At the HSE06 hybrid DFT level, Ag_i in amorphous SiN1.333 (mean over sites) (remark: this method missed its lab check in oxides; a learned potential made the glass; only 2 of 6 sites gave a value) shows a vertical CTL (+1 → +2) vs. VBM of -0.77 eV and a vertical transition level (+1 → +2), depth below the conduction band minimum of 4.93 eV. At the HSE06 hybrid DFT level, Zr on La's site in amorphous LaAlO3 (mean over sites) (remark: this method missed its lab check; a learned potential made the glass; only 2 of 6 sites gave a value) shows a vertical CTL (+1 → 0) vs. VBM of 5.46 eV and a vertical transition level (+1 → 0), depth below the conduction band minimum of -0.20 eV. At the HSE06 hybrid DFT level, Cl on O's site in amorphous TiO2 (mean over sites) (remark: this method missed its lab check; a learned potential made the glass; only 3 of 6 sites gave a value) shows a vertical CTL (-1 → 0) vs. VBM of 2.67 eV and a vertical transition level (-1 → 0), depth below the conduction band minimum of 1.57 eV. At the HSE06 hybrid DFT level, Mo_Zr in amorphous ZrO2 (mean over sites) (remark: this method missed its lab check; a learned potential made the glass) shows a vertical CTL (+2 → +1) vs. VBM of 3.50 eV, a vertical transition level (+2 → +1), depth below the conduction band minimum of 1.71 eV, a vertical CTL (+1 → +2) vs. VBM of 1.19 eV, a vertical transition level (+1 → +2), depth below the conduction band minimum of 4.02 eV, a vertical CTL (+1 → 0) vs. VBM of 4.17 eV and a vertical transition level (+1 → 0), depth below the conduction band minimum of 1.04 eV.